Ba2IrScO6 (space group P4/mmm) (P4/mmm order with 67% unlike pairs) was studied in r2SCAN, where its volume equals 14 Å³/atom. RuRh3Al4 (space group Pmmm) was studied in r2SCAN, where its states at the Fermi level per eV per atom of its element (Ru 4d) equals 0.28, its states at the Fermi level per eV per atom of its element (Rh 4d) equals 0.20 and its states at the Fermi level per eV per atom of its element (Al 3p) equals 0.078. La5RuTe2(110) surface (space group #55) (outermost layer La, subsurface La and Te) was studied in r²SCAN+rVV10, where its work function equals 2.7 eV. Within r2SCAN, Na2BaNpF8 (space group #119) is found to have a magnetisation of 0.19 T.